{"formula": "HgGeSb2", "sg": "I-42d", "xc": "r2SCAN", "volume of the conventional unit cell (Z = 4) [Å³]": 504.6}
{"formula": "LaAs2O4Br", "sg": "P4/mmm", "xc": "vdW-DF-cx", "unit cell volume (Z = 1) [Å³]": 124.6}
{"formula": "Cu14Ni3Lu2", "sg": "R-3m, #166", "xc": "r2SCAN", "unit-cell volume (hexagonal axes) [Å³]": 735.9, "number of formula units Z": 3}
{"formula": "BeZnTe2", "sg": "Pmc21, #26", "xc": "r2SCAN", "cell volume [Å³]": 204.0, "number of atoms in the cell": 8}
{"formula": "C12H18", "sg": "P-1, #2", "xc": "r²SCAN+rVV10", "unit cell volume (30 atoms) [Å³]": 226.8}
{"formula": "Cr2WV2", "sg": "R-3m, #166", "xc": "PET-OMat-S (machine-learned potential)", "unit cell volume (hexagonal axes, 15 atoms) [Å³]": 198.2}
{"formula": "ordered In0.6Ga0.4Sb", "sg": "I-4m2, #119", "xc": "MACE-MPA-0 (machine-learned potential)", "conventional cell volume (20 atoms) [Å³]": 669.8, "volume per atom [Å³]": 33.49}
{"formula": "In3PAsSb", "sg": "Cm, #8", "xc": "PBE", "cell volume V [Å³]": 366.5, "number of formula units Z": 2}
{"formula": "β-cristobalite SiO2", "sg": "I-42d", "xc": "PBEsol", "unit cell volume [Å³]": 181.6, "number of formula units Z": 4, "volume per atom [Å³]": 15.13}
{"formula": "ScGaN2", "sg": "Pmc21", "xc": "SCAN+rVV10", "cell volume V [Å³]": 102.0, "number of formula units Z": 2}
{"formula": "RhNi6Fe", "sg": "P-6m2, #187", "xc": "r2SCAN", "cell volume V (Z = 1) [Å³]": 89.68}
{"formula": "rock salt SrO", "sg": "Fm-3m, #225", "xc": "PBEsol", "volume of the unit cell (8 atoms) [Å³]": 135.3}
{"formula": "SrCaNb2O6", "sg": "P4/mmm", "xc": "SevenNet-l3i5 (machine-learned potential)", "cell volume V [Å³]": 134.8, "number of formula units Z": 1}
{"formula": "CuSrPbO3", "sg": "Imm2, #44", "xc": "SevenNet-l3i5 (machine-learned potential)", "unit cell volume (Z = 2) [Å³]": 182.2}
{"formula": "TiCrCN", "sg": "Cm, #8", "xc": "PBEsol", "unit cell volume (Z = 2) [Å³]": 71.77}
{"formula": "CeBaK2O4", "sg": "P2/m, #10", "xc": "r2SCAN", "conventional cell volume (Z = 1) [Å³]": 150.6}